{"compound": "ordered Co₂Ge₀.₅Si₀.₅", "space_group": "P4/mmm, no. 123", "method": "PBEsol+SOC", "net spin moment [μB/atom]": 0.20}